Within r2SCAN, La2Ag3AuAl4 (P-4m2) is found to have a CIELAB lightness of 79, a CIE 1976 a* coordinate of -1, a CIELAB b* of 2 and a metric chroma C*ab of 2.
Cu₆AuZn₂ (C2/m) was studied in r2SCAN, where its CIELAB lightness equals 89, its CIE 1976 a* coordinate equals 5, its CIELAB b* equals 23 and its metric chroma C*ab equals 24.
Within r2SCAN, Nb3Co4Ga2 (P-3m1) is found to have a CIELAB lightness of 80, a CIE 1976 a* coordinate of 0.00, a CIELAB b* of -3 and a metric chroma C*ab of 3.
ordered Ta₀.₈Nb₀.₂Ir (P4/mmm) was studied in r2SCAN, where its CIELAB lightness equals 76, its CIE 1976 a* coordinate equals -3, its CIELAB b* equals -6 and its metric chroma C*ab equals 7.
Within r2SCAN, PtAu₂Sn₂Sb₂ (C2/m) is found to have a CIELAB lightness of 85, a CIE 1976 a* coordinate of 0.00, a CIELAB b* of -1 and a metric chroma C*ab of 1.
Sr3Al2TiO9 (P-3m1) was studied in r2SCAN, where its CIELAB lightness equals 25, its CIE 1976 a* coordinate equals 2, its CIELAB b* equals -11 and its metric chroma C*ab equals 11.
Within r2SCAN, TmRu₃B₂ (P6/mmm) is found to have a CIELAB lightness of 75, a CIE 1976 a* coordinate of 10, a CIELAB b* of 4 and a metric chroma C*ab of 11.
Within r2SCAN, Pd₃Zn₇ (C2/m) is found to have a CIELAB lightness of 82, a CIE 1976 a* coordinate of 9, a CIELAB b* of 12 and a metric chroma C*ab of 15.
Within r2SCAN, BaGa₂Si₂ (Cmcm) is found to have a CIELAB lightness of 78, a CIE 1976 a* coordinate of -3, a CIELAB b* of -2 and a metric chroma C*ab of 3.
Sc7Sn3C2 (Cmmm) was studied in r2SCAN, where its CIELAB lightness equals 74, its CIE 1976 a* coordinate equals -1, its CIELAB b* equals 1 and its metric chroma C*ab equals 1.
Within r2SCAN, Ni₃Pt₂Zn₄ (C2/m) is found to have a CIELAB lightness of 82, a CIE 1976 a* coordinate of 2, a CIELAB b* of 6 and a metric chroma C*ab of 7.
Within r2SCAN, Hf2NiZn3 (Pmm2) is found to have a CIELAB lightness of 75, a CIE 1976 a* coordinate of 2, a CIELAB b* of 2 and a metric chroma C*ab of 3.
Within r2SCAN, Au₂Zn₄Ga (C2/m) is found to have a CIELAB lightness of 87, a CIE 1976 a* coordinate of 0.00, a CIELAB b* of 0.00 and a metric chroma C*ab of 1.
Within r2SCAN, La₂Ag₃Au₂ (C2/m) is found to have a CIELAB lightness of 77, a CIE 1976 a* coordinate of 1, a CIELAB b* of 3 and a metric chroma C*ab of 3.
Ba₃Pt₂Bi₄ (C2/m) was studied in r²SCAN+rVV10, where its CIELAB lightness equals 73, its CIE 1976 a* coordinate equals 0.00, its CIELAB b* equals 2 and its metric chroma C*ab equals 2.
SrPd₂In (R-3m) was studied in r2SCAN, where its CIELAB lightness equals 77, its CIE 1976 a* coordinate equals -4, its CIELAB b* equals 5 and its metric chroma C*ab equals 6.